Calculated properties

According to r2SCAN+rVV10, CaCd2Br6 [C2/m] has a unit-cell volume (18 atoms) of 538.2 Å³.

At the MACE-MPA-0 (machine-learned potential) level, ordered Sn₀.₅Si₀.₅ [Cm] shows a unit-cell volume (12 atoms) of 326.6 Å³.

At the HSE level, La₇Y₂₄SnO₄₈ [R-3] shows a unit-cell volume (hexagonal axes, Z = 3) of 3730 Å³.

According to GGA-PBEsol, CuAl [P-6m2] has a unit-cell volume (Z = 1) of 30.85 Å³.

According to PET-OMAD-S (machine-learned potential), InGa₃AsBiSb₂ [Fmm2] has a unit-cell volume of 1865 Å³, a number of atoms in the cell of 64 and a volume per atom of 29.14 Å³.

According to AM05, CaCu [Pm-3m] has a unit-cell volume of 43.34 Å³ and a number of formula units Z of 1.

According to MACE-MPA-0 (machine-learned potential), MgZnO₂ [R-3m] has a unit-cell volume (hexagonal axes) of 118.8 Å³ and a number of formula units Z of 3.

At the SevenNet-0+D3(BJ) (machine-learned potential) level, La2BiSbO8 [C2] shows a unit-cell volume of 348.0 Å³ and a number of atoms in the cell of 24.